Computed values

* CH3CeO7S (P41, no. 76): r2SCAN+U separation of the two highest valence bands in the VBM spin channel 0.00 eV, energy separation between the spin-up and spin-down valence-band maxima 2.12 eV
* Ag3UCl8 (C222): r2SCAN+U separation of the two highest valence bands in the VBM spin channel 0.00 eV
* Ba5IrBr5 (C2/m): r2SCAN+rVV10 separation of the two highest valence bands in the VBM spin channel 0.00 eV
* Ba3Mn2TiO9 (P63/mmc, no. 194): r2SCAN+U separation of the two highest valence bands in the VBM spin channel 0.00 eV